Calculated properties

compound	symmetry	theory	permittivity at 633 nm (ε1)	permittivity at 633 nm (ε2)
SmNiGa4	Cmcm	r2SCAN	-3.4	27